Computed values

When monolayer GaS stacked on monolayer SbI₃ is calculated with HSE06 with r2SCAN's spin-orbit shift, the computed lower sheet's gap is 2.416 eV and the computed upper sheet's gap is 3.297 eV. We ran HSE06 with r2SCAN's spin-orbit shift on monolayer SnSe stacked on monolayer MoSSe and found that its computed lower sheet's gap is 1.94 eV and its computed upper sheet's gap is 1.51 eV.